At the r²SCAN level, KAcNb₂O₇ [Cc, #9] shows a net moment of 0.00 μB per formula unit.
At the WC level, TbN [Fm3̄m, #225] (remark: other calculations of this phase find no net moment) shows a net moment of 6.07 μB per formula unit.